DFT results

Formula	Space group	Theory	Remark	Result
AgCaAsO4	I-4	r²SCAN	-	unit cell volume (Z = 2) 245.0 Å³; volume per atom 17.50 Å³
LN-type zinc metatitanate	-	GGA-PBEsol	-	unit cell volume (hexagonal axes, Z = 6) 306.3 Å³; volume per atom 10.21 Å³
Ag2AlBSe4	I-4	SevenNet-l3i5 (machine-learned potential)	-	unit cell volume 360.1 Å³; number of atoms in the cell 16
Na7Co2O6	C2/c	AM05	-	conventional cell volume 866.4 Å³; number of atoms in the cell 60; volume per atom 14.44 Å³
Co5Ag3	Imm2	GGA-PBEsol	-	conventional cell volume (16 atoms) 206.2 Å³; volume per atom 12.89 Å³
InGaS2	R3m	PET-MAD-S 1.6+D3(BJ) (machine-learned potential)	-	conventional cell volume (hexagonal axes) 283.9 Å³; number of formula units Z 3
Zn8(TeO)(O2)7	R3	r²SCANh	-	cell volume (hexagonal axes) 774.0 Å³; number of atoms in the cell 72; volume per atom 10.75 Å³
Y3Mg3Al2Si	P-62m	r²SCAN	-	volume of the unit cell 208.0 Å³; number of formula units Z 1
Zr4CN3	I4/mmm	r²SCAN+rVV10+SOC	-	volume of the conventional unit cell (16 atoms) 195.9 Å³
Tl2Ge2S5	C2/c	r²SCAN	-	unit cell volume (72 atoms) 1965 Å³
RbHgF2	I4/mmm	r²SCAN	-	unit cell volume 317.4 Å³; number of atoms in the cell 16
LiNO3 (lithium nitrate)	R-3c	GGA-PBE	-	conventional cell volume (hexagonal axes, 30 atoms) 307.1 Å³; volume per atom 10.24 Å³
AgGa2Ge	P4/mmm	OFR2	doubtful: it relaxed to a cell whose proportions differ from the given one's by over 8%	conventional cell volume (Z = 1) 70.25 Å³
SrAsH	P21/m	HSE	-	volume of the conventional unit cell 134.4 Å³; number of formula units Z 2; volume per atom 22.40 Å³
Li4ZnO3	C2	r²SCAN	-	unit-cell volume 291.2 Å³; number of atoms in the cell 32; volume per atom 9.100 Å³
LaMg4Ge3	P4/mmm	GGA-PBEsol	-	volume of the unit cell 173.1 Å³; number of formula units Z 1; volume per atom 21.63 Å³
CaAg3	P63/mmc	r²SCAN	-	unit cell volume 166.4 Å³; number of atoms in the cell 8
CdPbTe2	R3m	r²SCAN+rVV10	-	unit cell volume (hexagonal axes, 24 atoms) 954.2 Å³
Sr2NCl	R-3m	PET-OMat-S (machine-learned potential)	-	unit-cell volume (hexagonal axes) 282.9 Å³; number of atoms in the cell 12; volume per atom 23.57 Å³
Ni4Cu	I4/mmm	EAM (force field)	-	unit cell volume (10 atoms) 110.7 Å³
PbErCuS3	Cmcm	r²SCAN	-	cell volume (24 atoms) 511.9 Å³
Cu2HgSnS2Te2	C2	GGA-PBEsol	-	cell volume V 398.4 Å³; number of formula units Z 2; volume per atom 24.90 Å³
Pd7As2Se2	C2/m	r²SCAN	-	volume of the unit cell (22 atoms) 382.8 Å³
TiNb3C2P2	P3m1	r²SCAN	-	unit cell volume 107.0 Å³; number of formula units Z 1; volume per atom 13.37 Å³
Lu3O4	C2/m	r²SCAN	-	volume of the unit cell 389.8 Å³; number of formula units Z 4
PdCu2In	P4/mmm	SCAN	-	volume of the conventional unit cell (Z = 1) 57.48 Å³
fcc ruthenium	-	GGA-PBE	-	unit-cell volume (4 atoms) 55.43 Å³
Y2GeBr2	R-3m	rVV10	-	conventional cell volume (hexagonal axes, Z = 3) 435.7 Å³
In2O3 (indium oxide)	Pnma	GGA-PBEsol	-	unit-cell volume (Z = 4) 237.4 Å³
Mg5In	R32	PET-OMAD-S (machine-learned potential)	-	volume of the unit cell (hexagonal axes) 400.1 Å³; number of atoms in the cell 18; volume per atom 22.23 Å³
InAl3AsPSb2	Pmm2	DFT-LDA	-	cell volume 205.7 Å³; number of formula units Z 1; volume per atom 25.71 Å³
Ta8WN9	R3m	r²SCAN	-	unit-cell volume (hexagonal axes, Z = 3) 577.3 Å³; volume per atom 10.69 Å³